DFT results

formula & symmetry & case & theory & remark & surface energy [J/m²] \\
\hline
Zr$_2$RuZn (110) & #123 & 4.6 Å film & hybrid DFT (HSE06) & doubtful: it includes the strain energy of another functional's geometry & 1.8 \\